crystal	symmetry	theory	result	experiment
Au2RuF8	P-1	r2SCAN+rVV10	shear modulus 11.5 GPa; Young's modulus 30.5 GPa; Poisson ratio 0.33; density 6.84 g/cm³; hydrostatic bulk modulus 27.3 GPa; universal anisotropy index 3.2	-
K4Ru2OCl10	I4/mmm	r2SCAN+rVV10	shear modulus 12.0 GPa; Young's modulus 30.2 GPa; Poisson ratio 0.26; density 2.89 g/cm³; hydrostatic bulk modulus 20.7 GPa; universal anisotropy index 0.21	-
Sc3RuAg2	P4/mmm	r2SCAN meta-GGA	shear modulus 41.5 GPa; Young's modulus 110 GPa; Poisson ratio 0.32; density 6.70 g/cm³; hydrostatic bulk modulus 103 GPa; universal anisotropy index 0.17	-
Ti2WO7	P21/m	r2SCAN+rVV10	shear modulus 59 GPa; Young's modulus 151 GPa	-
BaHfN2	I-42d	r2SCAN meta-GGA	shear modulus 32.4 GPa; Young's modulus 86.8 GPa; Poisson ratio 0.34; density 7.46 g/cm³; hydrostatic bulk modulus 82.2 GPa; universal anisotropy index 1.5	-
FeAsSe	P21	r2SCAN meta-GGA	shear modulus 111 GPa; Young's modulus 260 GPa; Poisson ratio 0.18; density 7.37 g/cm³; hydrostatic bulk modulus 133 GPa; universal anisotropy index 0.25	FeAsSe (arsenopyrite type, P21/c): density = 7.24 g/cm³ (298 K, X-ray density)
C14H18F2N6O6	P-1	r2SCAN+rVV10	shear modulus 7.9 GPa; Young's modulus 20.8 GPa; Poisson ratio 0.31; density 1.67 g/cm³; hydrostatic bulk modulus 14.5 GPa; universal anisotropy index 11	-
InCrCl6	C2	r2SCAN meta-GGA	shear modulus 8 GPa; Young's modulus 19 GPa	-